Calculated properties

RaSr2In6O12 (P-6) / HSE06 hybrid DFT / computed VBM–CBM gap 3.35 eV
Zr2VCN (C2) / HSE06 hybrid DFT / computed VBM–CBM gap 0.00 eV
MgMnCoPt (P42/mmc) / HSE12 / computed VBM–CBM gap 0.00 eV
laitakarite (Bi4Se3), [11-20] axis strained by +2.4%, remaining dimensions unchanged / vdW-DF3-opt2 / computed VBM–CBM gap 0.00 eV
Pd2HfGe (Cmcm) / HSE06 hybrid DFT / computed VBM–CBM gap 0.00 eV
PtCuAl(1 1 0) slab (F-43m), 4.1-Å-thick slab / HSE06 hybrid DFT / computed VBM–CBM gap 0.00 eV
LaCoSi3 (Fmm2) / HISS / computed VBM–CBM gap 0.00 eV
PdV2Se6 (C2/m) / HSE06 hybrid DFT / computed VBM–CBM gap 0.00 eV